DFT results

SevenNet-l3i5 (machine-learned potential) run on CdZn5B2P2O14 (P1, No. 1) finished: cell volume = 284.2 Å³, number of atoms in the cell = 24
r²SCAN run on TbIr3B2 (P6/mmm) finished: cell volume (Z = 1) = 80.22 Å³, volume per atom = 13.37 Å³
r²SCAN+SOC run on Ru3Ti (Pm-3m, No. 221) finished: cell volume = 55.99 Å³, number of formula units Z = 1
rev-vdW-DF2 run on CaSrRbO6I (R3, No. 146) finished: cell volume (hexagonal axes) = 509.6 Å³, number of atoms in the cell = 30